Simulation summary

At the r2SCAN meta-GGA level, LaPt₂Al (#62) shows an Al quadrupolar coupling magnitude of 5.18 MHz and a highest Al NQR frequency of 1.46 MHz. At the r2SCAN meta-GGA level, TiCoZn₂ (#59) shows a Co quadrupolar coupling magnitude of 25.8 MHz, a highest Co NQR frequency of 5.32 MHz, a principal EFG component Vzz at the Zn site of 2.25 ×10²¹ V/m², an EFG asymmetry (Zn) of 0.62, a Zn quadrupolar coupling magnitude of 6.65 MHz and a highest Zn NQR frequency of 1.87 MHz. At the r2SCAN+rVV10 level, BiTi₂Se₆ (#12) shows a Bi quadrupolar coupling magnitude of 147 MHz and a highest Bi NQR frequency of 23.9 MHz. At the r2SCAN meta-GGA level, Y₂RhIrAl (#44) shows an Al quadrupolar coupling magnitude of 16.2 MHz and a highest Al NQR frequency of 4.61 MHz. At the r2SCAN meta-GGA level, Sr₃NbN₃ (#176) shows a Nb quadrupolar coupling magnitude of 224 MHz, a highest Nb NQR frequency of 37.3 MHz, a principal EFG component Vzz at the N site of 3.20 ×10²¹ V/m², an EFG asymmetry (N) of 0.87, a N quadrupolar coupling magnitude of 1.58 MHz and a highest N NQR frequency of 1.53 MHz. According to r2SCAN meta-GGA, Li₂SrSnO₄ (#121) has an O quadrupolar coupling magnitude of 4.94 MHz and a highest O NQR frequency of 1.48 MHz. At the r2SCAN+rVV10 level, NaBa₃TaS₆ (#167) shows a Ba quadrupolar coupling magnitude of 42.1 MHz, a highest Ba NQR frequency of 22.0 MHz, a principal EFG component Vzz at the Ta site of -1.51 ×10²¹ V/m², an EFG asymmetry (Ta) of 0.00, a Ta quadrupolar coupling magnitude of 116 MHz and a highest Ta NQR frequency of 24.8 MHz. According to r2SCAN+rVV10, RbNaTcBr₆ (#163) has a Na quadrupolar coupling magnitude of 0.793 MHz, a highest Na NQR frequency of 0.396 MHz, a principal EFG component Vzz at the Tc site of -0.29 ×10²¹ V/m², an EFG asymmetry (Tc) of 0.02, a Tc quadrupolar coupling magnitude of 0.897 MHz and a highest Tc NQR frequency of 0.150 MHz. According to r2SCAN meta-GGA, Mg₂ZnInGa (#11) has an In quadrupolar coupling magnitude of 214 MHz, a highest In NQR frequency of 34.7 MHz, a principal EFG component Vzz at the Ga site of 5.32 ×10²¹ V/m², an EFG asymmetry (Ga) of 0.41, a Ga quadrupolar coupling magnitude of 22.0 MHz and a highest Ga NQR frequency of 11.3 MHz. According to r2SCAN+rVV10, Th₂IrI₂ (#12) has an I quadrupolar coupling magnitude of 53.7 MHz and a highest I NQR frequency of 15.7 MHz. According to r2SCAN+rVV10, Cs₂Au₂ZrTe₄ (#21) has a Zr quadrupolar coupling magnitude of 4.96 MHz, a highest Zr NQR frequency of 1.49 MHz, a principal EFG component Vzz at the Te site of 24.5 ×10²¹ V/m² and an EFG asymmetry (Te) of 0.83. According to r2SCAN+rVV10, KMnZrSe₃ (#63) has a Mn quadrupolar coupling magnitude of 26.5 MHz, a highest Mn NQR frequency of 7.83 MHz, a principal EFG component Vzz at the Zr site of 1.70 ×10²¹ V/m², an EFG asymmetry (Zr) of 0.37, a Zr quadrupolar coupling magnitude of 7.22 MHz and a highest Zr NQR frequency of 2.11 MHz. According to r2SCAN meta-GGA, VCu₄ZnAl₂ (#123) has a Cu quadrupolar coupling magnitude of 10.4 MHz, a highest Cu NQR frequency of 5.22 MHz, a principal EFG component Vzz at the Zn site of 2.37 ×10²¹ V/m², an EFG asymmetry (Zn) of 0.05, a Zn quadrupolar coupling magnitude of 7.00 MHz and a highest Zn NQR frequency of 2.10 MHz. At the r2SCAN meta-GGA level, VGaAl2 (I-4m2) shows a Ga quadrupolar coupling magnitude of 4.97 MHz and a highest Ga NQR frequency of 2.48 MHz. According to r2SCAN+rVV10, RbGdMnS₃ (#63) has a Gd quadrupolar coupling magnitude of 269 MHz, a highest Gd NQR frequency of 140 MHz, a principal EFG component Vzz at the Mn site of -3.92 ×10²¹ V/m², an EFG asymmetry (Mn) of 0.30, a Mn quadrupolar coupling magnitude of 31.3 MHz and a highest Mn NQR frequency of 9.24 MHz. According to r2SCAN meta-GGA, ZrTiRu (#129) has a Ti quadrupolar coupling magnitude of 3.87 MHz, a highest Ti NQR frequency of 0.830 MHz, a principal EFG component Vzz at the Ru site of 0.23 ×10²¹ V/m², an EFG asymmetry (Ru) of 0.00, a Ru quadrupolar coupling magnitude of 2.61 MHz and a highest Ru NQR frequency of 0.782 MHz.